First-principles data

[r2SCAN with spin–orbit coupling] orthorhombic Cu₂SiS₃ (space group Imm2), p-type carriers (remark: The undoped crystal's own electrons and holes change the coefficient by 10 μV/K or more up to 10¹⁹ per cm³ at 600 K and up to 10²⁰ at 900 K, and the second set's often at heavier doping and lower temperature too. Those values, of which some even have their sign reversed, hang on the gap, and on giving electrons and holes the same relaxation time. r2SCAN usually makes a gap too narrow. HSE06 gives these bands a gap of 1.14 eV): thermopower at room temperature for a doping level of 1e+18 cm⁻³ = 592 uV/K, thermopower at room temperature for a doping level of 1e+19 cm⁻³ = 395 uV/K, thermopower at room temperature for a doping level of 1e+20 cm⁻³ = 198 uV/K, thermopower at room temperature for a doping level of 1e+21 cm⁻³ = 35 uV/K
[HSE06 with spin–orbit coupling] BaCaPb (space group Pnma), electrons: thermopower at room temperature for a doping level of 1e+18 cm⁻³ = -372 uV/K, thermopower at room temperature for a doping level of 1e+19 cm⁻³ = -182 uV/K, thermopower at room temperature for a doping level of 1e+20 cm⁻³ = -53 uV/K, thermopower at room temperature for a doping level of 1e+21 cm⁻³ = -49 uV/K
[r2SCAN with spin–orbit coupling] monoclinic Hg₂MgTe₃ (space group Cc), electron transport (remark: The undoped crystal's own electrons and holes change the coefficient by 10 μV/K or more up to 10¹⁸ per cm³ at 900 K, and the second set's often at heavier doping and lower temperature too. Those values hang on the gap, and on giving electrons and holes the same relaxation time. r2SCAN usually makes a gap too narrow. HSE06 gives these bands a gap of 0.77 eV): thermopower at room temperature for a doping level of 1e+18 cm⁻³ = -157 uV/K, thermopower at room temperature for a doping level of 1e+19 cm⁻³ = -52 uV/K
[r2SCAN with spin–orbit coupling] tetragonal La₂CaS₂F₄ (space group I4/mmm), electron transport: thermopower at room temperature for a doping level of 1e+18 cm⁻³ = -455 uV/K, thermopower at room temperature for a doping level of 1e+19 cm⁻³ = -261 uV/K, thermopower at room temperature for a doping level of 1e+20 cm⁻³ = -99 uV/K
[r2SCAN with spin–orbit coupling] orthorhombic SnSrBa (space group Pnma), p-type carriers (remark: The undoped crystal's own electrons and holes change the coefficient by 10 μV/K or more up to 10¹⁹ per cm³ at 600 K and up to 10²⁰ at 900 K, and the second set's often at heavier doping and lower temperature too. Those values, of which some even have their sign reversed, hang on the gap, and on giving electrons and holes the same relaxation time. r2SCAN usually makes a gap too narrow. HSE06 gives these bands a gap of 0.33 eV): thermopower at room temperature for a doping level of 1e+18 cm⁻³ = 469 uV/K, thermopower at room temperature for a doping level of 1e+19 cm⁻³ = 275 uV/K, thermopower at room temperature for a doping level of 1e+20 cm⁻³ = 97 uV/K
[r2SCAN with spin–orbit coupling] tetragonal GaCd₂CuSe₄ (space group I4̄2m), p-type carriers (remark: The undoped crystal's own electrons and holes change the coefficient by 10 μV/K or more up to 10¹⁸ per cm³ at 600 K and up to 10¹⁹ at 900 K, and the second set's often at heavier doping and lower temperature too. Those values, of which some even have their sign reversed, hang on the gap, and on giving electrons and holes the same relaxation time. r2SCAN usually makes a gap too narrow. HSE06 gives these bands a gap of 1.29 eV): thermopower at room temperature for a doping level of 1e+18 cm⁻³ = 549 uV/K, thermopower at room temperature for a doping level of 1e+19 cm⁻³ = 355 uV/K, thermopower at room temperature for a doping level of 1e+20 cm⁻³ = 186 uV/K, thermopower at room temperature for a doping level of 1e+21 cm⁻³ = 78 uV/K
[HSE06 with spin–orbit coupling] monoclinic U₂K₂O₇ (space group P2₁/c), electron transport: thermopower at room temperature for a doping level of 1e+18 cm⁻³ = -605 uV/K, thermopower at room temperature for a doping level of 1e+19 cm⁻³ = -407 uV/K, thermopower at room temperature for a doping level of 1e+20 cm⁻³ = -209 uV/K, thermopower at room temperature for a doping level of 1e+21 cm⁻³ = -65 uV/K
[r2SCAN with spin–orbit coupling] Na2O2 (space group P-62m), electrons: thermopower at room temperature for a doping level of 1e+18 cm⁻³ = -473 uV/K, thermopower at room temperature for a doping level of 1e+19 cm⁻³ = -278 uV/K, thermopower at room temperature for a doping level of 1e+20 cm⁻³ = -110 uV/K, thermopower at room temperature for a doping level of 1e+21 cm⁻³ = -32 uV/K
[HSE06 with spin–orbit coupling] Sr6TeSe3S2 (space group C2/m), electrons: thermopower at room temperature for a doping level of 1e+18 cm⁻³ = -484 uV/K, thermopower at room temperature for a doping level of 1e+19 cm⁻³ = -289 uV/K, thermopower at room temperature for a doping level of 1e+20 cm⁻³ = -119 uV/K, thermopower at room temperature for a doping level of 1e+21 cm⁻³ = -25 uV/K
[r2SCAN with spin–orbit coupling] tetragonal CuPS₃ (space group P4₂/mnm), electron transport (remark: The undoped crystal's own electrons and holes change the coefficient by 10 μV/K or more up to 10¹⁸ per cm³ at 900 K, and the second set's often at heavier doping and lower temperature too. Those values hang on the gap, and on giving electrons and holes the same relaxation time. r2SCAN usually makes a gap too narrow): thermopower at room temperature for a doping level of 1e+18 cm⁻³ = -673 uV/K, thermopower at room temperature for a doping level of 1e+19 cm⁻³ = -475 uV/K, thermopower at room temperature for a doping level of 1e+20 cm⁻³ = -280 uV/K, thermopower at room temperature for a doping level of 1e+21 cm⁻³ = -101 uV/K
[HSE06 with spin–orbit coupling] monoclinic Al₄SiO₈ (space group C2/m), p-type carriers (remark: The holes are so heavy that they may hop rather than move in bands, which the calculation assumes): thermopower at room temperature for a doping level of 1e+18 cm⁻³ = 712 uV/K, thermopower at room temperature for a doping level of 1e+19 cm⁻³ = 514 uV/K, thermopower at room temperature for a doping level of 1e+20 cm⁻³ = 316 uV/K, thermopower at room temperature for a doping level of 1e+21 cm⁻³ = 124 uV/K
[HSE06 with spin–orbit coupling] RbBe2(BO3)F2 (space group R32), holes: thermopower at room temperature for a doping level of 1e+18 cm⁻³ = 717 uV/K, thermopower at room temperature for a doping level of 1e+19 cm⁻³ = 519 uV/K, thermopower at room temperature for a doping level of 1e+20 cm⁻³ = 321 uV/K, thermopower at room temperature for a doping level of 1e+21 cm⁻³ = 129 uV/K
[HSE06 with spin–orbit coupling] trigonal MoW₃Se₆S₂ (space group P3m1), p-type carriers: thermopower at room temperature for a doping level of 1e+18 cm⁻³ = 469 uV/K, thermopower at room temperature for a doping level of 1e+19 cm⁻³ = 272 uV/K, thermopower at room temperature for a doping level of 1e+20 cm⁻³ = 101 uV/K, thermopower at room temperature for a doping level of 1e+21 cm⁻³ = 26 uV/K
[r2SCAN with spin–orbit coupling] hexagonal CaAs (space group P6̄2m), p-type carriers (remark: The undoped crystal's own electrons and holes change the coefficient by 10 μV/K or more up to 10¹⁹ per cm³ at 300 K, up to 10²⁰ at 600 K and up to 10²⁰ at 900 K, and the second set's often at heavier doping and lower temperature too. Those values, of which some even have their sign reversed, hang on the gap, and on giving electrons and holes the same relaxation time. r2SCAN can close a real gap. HSE06 gives these bands a gap of 0.27 eV): thermopower at room temperature for a doping level of 1e+18 cm⁻³ = -129 uV/K, thermopower at room temperature for a doping level of 1e+19 cm⁻³ = -45 uV/K, thermopower at room temperature for a doping level of 1e+20 cm⁻³ = 75 uV/K, thermopower at room temperature for a doping level of 1e+21 cm⁻³ = 30 uV/K
[HSE06 with spin–orbit coupling] rhombohedral ZnBa₃O₄ (space group R3̄c), electron transport: thermopower at room temperature for a doping level of 1e+18 cm⁻³ = -556 uV/K, thermopower at room temperature for a doping level of 1e+19 cm⁻³ = -358 uV/K, thermopower at room temperature for a doping level of 1e+20 cm⁻³ = -168 uV/K, thermopower at room temperature for a doping level of 1e+21 cm⁻³ = -39 uV/K
[r2SCAN with spin–orbit coupling] α-NbO₅P, p-type carriers: thermopower at room temperature for a doping level of 1e+18 cm⁻³ = 751 uV/K, thermopower at room temperature for a doping level of 1e+19 cm⁻³ = 553 uV/K, thermopower at room temperature for a doping level of 1e+20 cm⁻³ = 356 uV/K, thermopower at room temperature for a doping level of 1e+21 cm⁻³ = 167 uV/K
[r2SCAN with spin–orbit coupling] tetragonal MoCdTeO₆ (space group P4̄2₁m), p-type carriers: thermopower at room temperature for a doping level of 1e+18 cm⁻³ = 778 uV/K, thermopower at room temperature for a doping level of 1e+19 cm⁻³ = 579 uV/K, thermopower at room temperature for a doping level of 1e+20 cm⁻³ = 381 uV/K, thermopower at room temperature for a doping level of 1e+21 cm⁻³ = 183 uV/K
[r2SCAN with spin–orbit coupling] Rb2TeSe2 (space group Cmc21), holes (remark: The undoped crystal's own electrons and holes change the coefficient by 10 μV/K or more up to 10¹⁹ per cm³ at 900 K, and the second set's often at heavier doping and lower temperature too. Those values hang on the gap, and on giving electrons and holes the same relaxation time. r2SCAN usually makes a gap too narrow. HSE06 gives these bands a gap of 1.41 eV): thermopower at room temperature for a doping level of 1e+18 cm⁻³ = 585 uV/K, thermopower at room temperature for a doping level of 1e+19 cm⁻³ = 388 uV/K, thermopower at room temperature for a doping level of 1e+20 cm⁻³ = 206 uV/K, thermopower at room temperature for a doping level of 1e+21 cm⁻³ = 66 uV/K
[r2SCAN with spin–orbit coupling] tetragonal SnSrO₃ (space group I4/mcm), p-type carriers: thermopower at room temperature for a doping level of 1e+18 cm⁻³ = 743 uV/K, thermopower at room temperature for a doping level of 1e+19 cm⁻³ = 544 uV/K, thermopower at room temperature for a doping level of 1e+20 cm⁻³ = 346 uV/K, thermopower at room temperature for a doping level of 1e+21 cm⁻³ = 154 uV/K
[HSE06 with spin–orbit coupling] BaCa(CO3)2 (space group P21/m), electrons: thermopower at room temperature for a doping level of 1e+18 cm⁻³ = -628 uV/K, thermopower at room temperature for a doping level of 1e+19 cm⁻³ = -430 uV/K, thermopower at room temperature for a doping level of 1e+20 cm⁻³ = -238 uV/K, thermopower at room temperature for a doping level of 1e+21 cm⁻³ = -77 uV/K
[HSE06 with spin–orbit coupling] monoclinic CsSbS₂ (space group P2₁/c), p-type carriers: thermopower at room temperature for a doping level of 1e+18 cm⁻³ = 720 uV/K, thermopower at room temperature for a doping level of 1e+19 cm⁻³ = 521 uV/K, thermopower at room temperature for a doping level of 1e+20 cm⁻³ = 325 uV/K, thermopower at room temperature for a doping level of 1e+21 cm⁻³ = 134 uV/K
[HSE06 with spin–orbit coupling] Cu3TaSe2S2 (space group Cmm2), electrons: thermopower at room temperature for a doping level of 1e+18 cm⁻³ = -630 uV/K, thermopower at room temperature for a doping level of 1e+19 cm⁻³ = -432 uV/K, thermopower at room temperature for a doping level of 1e+20 cm⁻³ = -241 uV/K, thermopower at room temperature for a doping level of 1e+21 cm⁻³ = -81 uV/K
[r2SCAN with spin–orbit coupling] CuGaSiSe4 (space group I-4), holes: thermopower at room temperature for a doping level of 1e+18 cm⁻³ = 624 uV/K, thermopower at room temperature for a doping level of 1e+19 cm⁻³ = 434 uV/K, thermopower at room temperature for a doping level of 1e+20 cm⁻³ = 279 uV/K, thermopower at room temperature for a doping level of 1e+21 cm⁻³ = 147 uV/K
[HSE06 with spin–orbit coupling] rhombohedral CaBaTe₂ (space group R3̄m), p-type carriers: thermopower at room temperature for a doping level of 1e+18 cm⁻³ = 418 uV/K, thermopower at room temperature for a doping level of 1e+19 cm⁻³ = 237 uV/K, thermopower at room temperature for a doping level of 1e+20 cm⁻³ = 100 uV/K, thermopower at room temperature for a doping level of 1e+21 cm⁻³ = 28 uV/K